GFN1-xTB (tight binding) predicts that tetragonal CuAgBr2 (P4/mmm, #123) (remark: doubtful: the cell and its end members may not have kept one structure) has an energy of mixing from AgBr and CuBr in the Fm-3m structure of 43.54 meV/atom.